{"formula": "Cu(H2PO2)2", "sg": "P21/c", "xc": "r2SCAN+rVV10", "unit cell volume [Å³]": 225.7, "number of atoms in the cell": 22}